Simulation summary

compound, space group, case, theory, remark, result
trigonal MgTaNbO₆, P-31c, -, DFT (r2SCAN), -, average volume per atom 11.6 Å3/atom
Na3YU2Te6, C2/m, -, r2SCAN+rVV10, -, average net Bader charge per Na atom 0.86 e; average net Bader charge per Y atom 1.86 e; average net Bader charge per U atom 1.71 e; average net Bader charge per Te atom -1.31 e
orthorhombic RbVS₃, Cmc2₁, -, r2SCAN+rVV10, -, principal component of the electric field gradient at the rubidium site 1.34 ×10²¹ V/m²; η_Q(Rb) 0.60; Rb quadrupolar coupling magnitude 4.32 MHz; highest NQR transition frequency for Rb 2.29 MHz; principal component of the electric field gradient at the vanadium site -2.53 ×10²¹ V/m²; η_Q(V) 0.50
tetragonal Mn₆RuPt, P4/mmm, -, DFT (r2SCAN), -, Re ε_r at 633 nm wavelength 2.0; imaginary part of the dielectric constant at a wavelength of 633 nm 30
monoclinic Na₃SmTm₂Se₆, C2/m, -, hybrid DFT (HSE06), 4f levels left out, calculated E_g^dir 3.14 eV
TiN(100) on Dy₂O₃(110), -, -, r2SCAN+rVV10, -, shortest interatomic distance across the interface 2.11 Å; potential step due to the interface dipole 1.07 eV
SrMgAg2Al2, P-3m1, -, DFT (r2SCAN), -, strontium 4d density of states at the Fermi energy per eV per strontium atom 0.58; silver 4d density of states at the Fermi energy per eV per silver atom 0.049; aluminum 3p density of states at the Fermi energy per eV per aluminum atom 0.58
CaV2O6, P312, -, r2SCAN+U, -, modulus of elasticity in shear 14 GPa; Young's modulus (Y) 37.5 GPa
w-BAs, -, -, DFT (r2SCAN), -, frequency of the strongest Raman-active phonon 690 cm^-1; strongest Raman peak area as % of total spectral area 50; Raman scattering efficiency of the most intense mode 1200 ×10⁻⁹ per cm per sr; total Raman scattering efficiency 2400 ×10⁻⁹ per cm per sr; ⟨ε_∞⟩ 9.15
hexagonal Zr₆CoSe₂, P-62m, -, DFT (r2SCAN), -, free-carrier plasma energy without interband screening 3.16 eV; smallest eigenvalue of the unscreened plasma frequency tensor 1.76 eV; position of the lowest plasmon resonance 11.69 eV; plasmonic FOM (−Re ε/Im ε) at 633 nm 0.06; fraction of incident sunlight absorbed by an opaque specimen 41 %; daylight transmission at 10 nm thickness 22 %
cubic Cs₂KRuF₆, Fm-3m, -, DFT (r2SCAN), -, average volume per atom 18.8 Å3/atom
tetragonal MgFe₂Ir₄Al, I4₁/amd, -, DFT (r2SCAN), -, highest magnetic moment on any atom 3.47 Bohr magnetons; magnetisation μ_0M 0.96 T; abs(P(E_F)) 82 %; energy of the lowest non-ferromagnetic order relative to the ferromagnetic state 166 meV per magnetic atom
YIrSi, P4/nmm, -, DFT (r2SCAN), -, yttrium 4d density of states at the Fermi energy per eV per yttrium atom 0.58; iridium 5d density of states at the Fermi energy per eV per iridium atom 0.16; silicon 3p density of states at the Fermi energy per eV per silicon atom 0.21
antiperovskite Mn₃RhN, -, -, DFT (r2SCAN), -, bulk modulus B_0 158 GPa
HfRh, Pm-3m, -, DFT (r2SCAN), -, mean force-constant self-term for Hf 143 N/m; mean force-constant self-term for Rh 50 N/m
KCu2TaSe4, Ama2, -, r2SCAN+rVV10, -, normalized first moment of the occupied Se 4p projected density of states about the VBM -2.99 eV
FeNiB2, Pmmn, -, DFT (r2SCAN), -, bulk modulus B_0 271 GPa
monoclinic Cs₂UNp₂Te₆, C2/m, -, r2SCAN+rVV10, -, average volume per atom 43.3 Å3/atom
orthorhombic InAlNSb, P222₁, -, hybrid DFT (HSE06), doubtful: it relaxed to a cell whose proportions differ from the given one's by over 8%, density of electronic states g(E) within roughly 0.2 eV on either side of the Fermi level 0.331 states/eV per atom
rhombohedral ScInO₃, R-3, T = 300 K, DFT (r2SCAN), -, phonon thermal conductivity in the a direction inside one 100 nm grain 6.2 W/mK; intragranular κ_lat along the b axis (grain size 100 nm) 6.2 W/mK; lattice thermal conductivity along the c axis within a single 100 nm grain 5.5 W/mK
Sr3CaMn2O8, P4mm, at 300 K, r2SCAN+U, -, 3rd-order/2nd-order force ratio in percent for thermal displacements with classical statistics 14; percentage contribution of four-phonon processes to the scattering of heat-carrying phonons 11; coherence contribution to lattice thermal conductivity in percent 12
orthorhombic Ti₃NiN, Cmcm, lattice parameters set to Zr₃NiN values, DFT (PBEsol), -, density of electronic states g(E) within roughly 0.2 eV on either side of the Fermi level 0.864 states/eV per atom
trigonal RbFeMo₂O₈, P-3m1, -, r2SCAN+D3, D3 may have made this false, calculated band-gap energy 2.13 eV
cristobalite-type BPO₄, -, "F_O center, under the most favorable growth conditions for the defect", r2SCAN with HSE06 band edges, -, formation energy with the Fermi level at midgap 1.60 eV